{"compound": "RbSr₂V₃O₁₀", "space_group": "P4/mmm", "method": "PBE+U", "total spin moment [μB per formula unit]": 0.00}
{"compound": "Ba₂ScRuO₆", "space_group": "Fm3̄m", "method": "hybrid DFT (HSE06)", "total magnetic moment [μB/formula unit]": 0.00}
{"compound": "AgIn₃As₂Se₂", "space_group": "P4̄m2", "method": "r2SCAN+rVV10", "total magnetization per formula unit [μ_B]": 0.00}
{"compound": "Nb₆Co₅Cu", "space_group": "Immm", "method": "BEEF-vdW", "remark": "another spin order may be lower", "net moment [μB/formula unit]": 8.65}
{"compound": "ZrTaFe₂", "space_group": "P4/mmm", "method": "hybrid DFT (HSE06)", "remark": "other calculations of this phase find no net moment", "magnetic moment [μB per formula unit]": 3.02}
{"compound": "Y2Co2In", "space_group": "P4/mbm", "method": "PBEsol+SOC", "remark": "doubtful", "magnetic moment per formula unit [μB]": 0.67}
{"compound": "SrVZnF6", "space_group": "P312", "method": "r2SCAN+D3(BJ)", "total spin moment per formula unit [μB]": 3.00}
{"compound": "MnPt₇", "space_group": "I4/mmm", "method": "v2-sregTM", "remark": "another spin order may be lower", "total spin moment [μB per formula unit]": 5.06}
{"compound": "BaTeO3", "space_group": "P21/m", "method": "r2SCAN+rVV10", "net moment [μB/formula unit]": 0.00}
{"compound": "TaTiV₂O₈", "space_group": "Cm", "method": "DFT-PBEsol", "remark": "another spin order may be lower", "magnetic moment [μB/formula unit]": 3.0}
{"compound": "Ni2Pd2CuAg", "space_group": "P-1", "method": "DFT-PBEsol", "remark": "another spin order may be lower", "total spin moment [μB/formula unit]": 1.39}
{"compound": "RuPtCoNi₅", "space_group": "P4/mmm", "method": "DFT-PBEsol", "remark": "another spin order may be lower", "magnetic moment [μB per formula unit]": 3.85}